Simulation summary

CaAuF6 (P-1)
functional: DFT-r2SCAN
electron mass (at 2° from [111]): 3.3 m_e
electron mass (at 4° from [11−1]): 35 m_e

bct Sn (I4/mmm, #139)
functional: DFT-r2SCAN
interband ε2 (0.5 eV): 20
interband ε2 (0.75 eV): 17
interband ε2 (1 eV): 24
interband ε2 (1.25 eV): 35
interband ε2 (1.5 eV): 38
interband ε2 (2 eV): 16

BaNd$_2$Mo$_4$O$_{16}$ (C2/c, #15)
functional: DFT-r2SCAN
electrons per atom (filled shells, Ba 5p): 5.9
band centre from the valence band top (filled shells, Ba 5p): -9.79 eV
electrons per atom (filled shells, Nd 5d): 1.1
band centre from the valence band top (filled shells, Nd 5d): -3.01 eV
electrons per atom (filled shells, Mo 4d): 3.4
band centre from the valence band top (filled shells, Mo 4d): -3.75 eV

RbCl(100)/AgGaTe$_2$(101) interface
functional: r²SCAN+rVV10 with HSE06 band edges
valence offset (film less substrate): -2.56 eV
conduction offset (film less substrate): 2.68 eV

a-Ge$_{23}$Sb$_6$Se$_{47}$S$_{24}$
functional: r²SCAN+rVV10
remark: a learned potential made the glass
density: 3.73 g/cm³

Zr$_3$V$_2$C$_3$N$_2$ (I4/mmm, #139)
functional: MACE-MPA-0 (machine-learned potential)
shear modulus (Hill average): 129.7 GPa
Young's modulus (Hill average): 322.3 GPa
elastic constant C11: 473.5 GPa
elastic constant C12: 177.8 GPa
elastic constant C13: 94.49 GPa
elastic constant C33: 285.2 GPa

NiNp$_3$O$_{10}$ (P$\bar{1}$, #2)
functional: r²SCAN shifted to the HSE06 gap
refractive index at 589 nm (at 49° from a): 2.28
refractive index at 589 nm (at 42° from a): 2.31
refractive index at 589 nm (at 35° from c): 2.59

Ta$_5$NbC$_6$ (C2/m, #12)
functional: DFT-r2SCAN
ratio of the second-greatest to the greatest of the three principal plasma energies: 0.98
share of sunlight that a flat surface absorbs: 31 %
transmittance of daylight through a film 10 nm thick: 46 %
plasmonic quality −ε1/ε2 at 633 nm: 0.93
reflectance at 633 nm: 65 %
contrast of the reflectance between polarisations at 633 nm: 1 points

RhS$_4$ (P2$_1$/c, #14)
functional: r²SCAN+rVV10
plasma frequency: 2.39 eV
rms Fermi velocity: 2.65 ×10⁵ m/s
resistivity times mean free path: 24.6 ×10⁻¹⁶ Ω m²
lowest plasma frequency: 0.98 eV
highest plasma frequency: 3.40 eV
resistivity times mean free path along best axis: 13.1 ×10⁻¹⁶ Ω m²

GaAl$_3$N$_4$ (Pm, #6), T/K = 600
functional: DFT-r2SCAN
median free path (heat carriers): 160 nm
median speed (heat carriers): 5.2 km/s
median lifetime (heat carriers): 30 ps

Ba$_2$Zn$_2$F$_9$ (Pnma, #62)
functional: DFT-r2SCAN
net magnetic moment: 0.08 μB per atom

Hf2Ti3N4 (P-3m1)
functional: DFT-r2SCAN
shear modulus: 143 GPa
Young's modulus: 358 GPa
Poisson ratio: 0.25
density: 8.96 g/cm³
hydrostatic bulk modulus: 242 GPa

Mg$_4$VPt$_{15}$ (P4/mmm, #123)
functional: DFT-r2SCAN
volume: 15.0 Å³ per atom

Pt2Si on Si(001), with segregated Ga
functional: r²SCAN with HSE06 band edges
remark: this method failed its lab check
electron barrier: 0.70 eV
hole barrier: 0.41 eV

VCoSi (F$\bar{4}$3m, #216)
functional: SevenNet-l3i5 (machine-learned potential)
bulk modulus: 222 GPa

NbSnSSe$_3$ (Cm, #8)
functional: DFT-HSE06
theoretical band gap: 0.00 eV